First-principles data

Au6GaGe (space group P-1); r²SCAN; Fermi-level DOS projected onto Au 5d orbitals (per eV per Au atom): 0.098; Fermi-level DOS projected onto Ga 4s orbitals (per eV per Ga atom): 0.14; Fermi-level DOS projected onto Ga 4p orbitals (per eV per Ga atom): 0.34; Fermi-level DOS projected onto Ge 4s orbitals (per eV per Ge atom): 0.086; Fermi-level DOS projected onto Ge 4p orbitals (per eV per Ge atom): 0.49